monoclinic HfSnMoTe₆ (Pm) by r2SCAN+rVV10 → mass per unit volume 7.25 g/cc, ΔE vs. competing phases 105 meV atom⁻¹, E_coh per atom 3.86 eV/atom, Fermi-level density of states 0.37 per eV per atom
tetragonal CaRh₄Ge₆ (I4̄2m) by PBEsol → mass per unit volume 7.76 g/cc, Fermi-level density of states 0.19 per eV per atom
tetragonal Sr₂CaSbBr₂Cl (P4/mmm) by r2SCAN → mass per unit volume 3.566 g/cc, nearest-neighbor distance averaged over all atoms 3.121 Å, cell length a 6.306 Å, c 6.232 Å, Br–neighbour distance averaged over the 4 closest atoms 3.135 Å, Cl–neighbour distance averaged over the 4 closest atoms 3.153 Å
GeSe2 (C222) by rev-vdW-DF2 → mass per unit volume 4.865 g/cc, nearest-neighbor distance averaged over all atoms 2.408 Å, cell length a 5.204 Å, lattice constant b 5.249 Å, c 5.763 Å, mean bond length between the Ge site and its 4 nearest neighbours 2.408 Å [measured: GeSe2 (layered, α-GeS2 type, P21/c): density = 4.39 g/cm³]
Ta4AlC3 (P63/mmc) by r2SCAN → mass per unit volume 12.78 g/cc, ΔE vs. competing phases 4 meV atom⁻¹, E_coh per atom 7.94 eV/atom, Fermi-level density of states 0.35 per eV per atom [measured: density = 13.18 g/cm³]
tetragonal CrFeGe (P4/nmm) by r2SCAN → mass per unit volume 7.01 g/cc, ΔE vs. competing phases -26 meV atom⁻¹, E_coh per atom 4.08 eV/atom, Fermi-level density of states 0.35 per eV per atom
monoclinic Nb₃Sb₃O₁₃ (Cm) by r2SCAN → mass per unit volume 4.79 g/cc
BaPt(PO4)2 (C2/m) by r2SCAN+rVV10 → mass per unit volume 5.45 g/cc, ΔE vs. competing phases -4 meV atom⁻¹, E_coh per atom 5.45 eV/atom
triclinic Li₂Mg₂Si₃Te₃Se₆ (P1) by r2SCAN → mass per unit volume 3.83 g/cc, ΔE vs. competing phases 74 meV atom⁻¹, E_coh per atom 3.42 eV/atom
AgCd2AlO4 (I-42m) by r2SCAN → mass per unit volume 6.14 g/cc, ΔE vs. competing phases 92 meV atom⁻¹, E_coh per atom 4.11 eV/atom
Ca2C3 (Pnnm) by HSE06 → mass per unit volume 2.240 g/cc, nearest-neighbor distance averaged over all atoms 1.792 Å, cell length a 5.533 Å, lattice constant b 7.034 Å, c 4.425 Å, mean bond length between the Ca site and its 5 nearest neighbours 2.551 Å
FeRu2S6 (P21/c), no spin by r2SCAN+rVV10 → mass per unit volume 5.84 g/cc, E_coh per atom 4.75 eV/atom
amorphous Ta40Si39Y12Ti9 oxide by a learned potential → ρ_mass 4.699 g/cc, number density (ρN) 67.060 atoms/nm³, average coordination number of the cations 4.953
Ge₂₆S₃₄Sb₆Se₃₄ glass by a learned potential → ρ_mass 3.436 g/cc, number density (ρN) 32.364 atoms/nm³
orthorhombic Sc₄SiS₂ (Cmcm) by r2SCAN → mass per unit volume 3.35 g/cc, ΔE vs. competing phases 35 meV atom⁻¹, E_coh per atom 5.30 eV/atom, Fermi-level density of states 0.66 per eV per atom
In2AlAs3 (I-4m2) by r2SCAN+rVV10 → mass per unit volume 5.09 g/cc, ΔE vs. competing phases 13 meV atom⁻¹, E_coh per atom 3.47 eV/atom
Zn3AlCrN4 (P3m1) by r2SCAN → mass per unit volume 5.71 g/cc, ΔE vs. competing phases 125 meV atom⁻¹, E_coh per atom 3.87 eV/atom
Sn₀.₄₂Ga₀.₃₈Zn₀.₂O₁.₆₁ glass by r2SCAN+rVV10 (remark: a learned potential made the glass) → dens. 6.00 g/cc
orthorhombic Ba₂BiAlTe₂Se₃ (Pnma) by r2SCAN → mass per unit volume 5.51 g/cc, ΔE vs. competing phases 53 meV atom⁻¹, E_coh per atom 3.84 eV/atom
triclinic Ga₂Si₃O₈ (P1̄), spin polarization neglected by r2SCAN → mass per unit volume 3.14 g/cc, E_coh per atom 5.80 eV/atom
Si₀.₇₇Ta₀.₂₃O₂.₁₁₅ glass by a learned potential → ρ_mass 3.326 g/cc, number density (ρN) 64.276 atoms/nm³, average coordination number of the cations 4.257
amorphous Si42S58 by r2SCAN+rVV10 (remark: a learned potential made the glass) → dens. 1.79 g/cc
amorphous Si17Se68.1Te14.9 by a learned potential → ρ_mass 3.910 g/cc, number density (ρN) 30.345 atoms/nm³, average CN 2.356
cubic Na₂VCoH₆ (Fm3̄m) by r2SCAN+rVV10 → mass per unit volume 3.10 g/cc, ΔE vs. competing phases 107 meV atom⁻¹, E_coh per atom 2.81 eV/atom, Fermi-level density of states 0.15 per eV per atom
tetragonal Sr₃Ca₄Zn (P4/mmm) by r2SCAN → mass per unit volume 2.38 g/cc
hexagonal V₂CSb (P6₃/mmc) by r2SCAN → mass per unit volume 7.218 g/cc, nearest-neighbor distance averaged over all atoms 2.256 Å, cell length a 3.177 Å, c 12.40 Å, mean bond length between the V site and its 3 nearest neighbours 2.065 Å
SiAlOxNy glass (Si:Al = 60:40, O:N = 95:5) by r2SCAN+rVV10 (remark: a learned potential made the glass) → dens. 2.52 g/cc
HfYAlOxNy glass (Hf:Y:Al = 51:28:21, O:N = 53:47) by r2SCAN+rVV10 (remark: a learned potential made the glass) → mass density ρm 7.343 g/cc, Young's modulus (Y) 126.423 GPa, average coordination number of the cations 5.413, average distance between bonded atoms 2.141 Å, ΔE_form -2.666 eV/atom
tetragonal Li₂BeGeSe₄ (I4̄) by r2SCAN+rVV10 → mass per unit volume 4.00 g/cc, ΔE vs. competing phases -16 meV atom⁻¹, E_coh per atom 3.67 eV/atom
orthorhombic LiGeB₆ (Cmce) by r2SCAN → mass per unit volume 3.31 g/cc, E_coh per atom 5.49 eV/atom
trigonal Co₄Rh₂O₉ (P3̄c1) by r2SCAN → mass per unit volume 7.08 g/cc, ΔE vs. competing phases 55 meV atom⁻¹, E_coh per atom 4.84 eV/atom
monoclinic Fe₃Ir₂ (C2/m) by r2SCAN → mass per unit volume 14.09 g/cc, ΔE vs. competing phases 99 meV atom⁻¹, E_coh per atom 5.74 eV/atom, Fermi-level density of states 0.61 per eV per atom